crystal  system  method  remark  hole mobility μh along [001] at room temperature [cm²/(V s)]
rhombohedral aluminium carbide  P = 4 GPa  PBEsol on HSE06 bands with spin–orbit coupling  doubtful  10.64